DFT results

SevenNet-0 (machine-learned potential) run on Cu₃Co₅ (space group R3̄m, rhombohedral) finished: lowest optical phonon at the zone centre (negative if imaginary) = 99.01 cm⁻¹
PBEsol run on Zn2SnSiO6 (space group R3) finished: lowest optical phonon at the zone centre (negative if imaginary) = 109.9 cm⁻¹, mean electronic relative permittivity = 4.512, long-wavelength refractive index (mean over directions) = 2.124, birefringence (extraordinary less ordinary index) = -0.032
MACE-MPA-0 (machine-learned potential) run on Hf2Sn (space group I4/mmm) finished: lowest optical phonon at the zone centre (negative if imaginary) = 102.9 cm⁻¹
PBEsol run on NiSc₂Mg₂ (space group I4/mmm, tetragonal) finished: lowest optical phonon at the zone centre (negative if imaginary) = 117.9 cm⁻¹
r2SCAN run on HgK₂SiSSe₃ (space group Cm, monoclinic) finished: lowest optical phonon at the zone centre (negative if imaginary) = 35.63 cm⁻¹
r2SCAN run on Nb₂W₂Si₇Ge (space group I4mm, tetragonal) finished: lowest optical phonon at the zone centre (negative if imaginary) = 153.4 cm⁻¹
MACE-MPA-0 (machine-learned potential) run on VZr₃CN (space group Imm2, orthorhombic) finished: lowest optical phonon at the zone centre (negative if imaginary) = 109.6 cm⁻¹
WC run on AlSrO₃ (space group Pm3̄m, cubic) finished: lowest optical phonon at the zone centre (negative if imaginary) = 208.6 cm⁻¹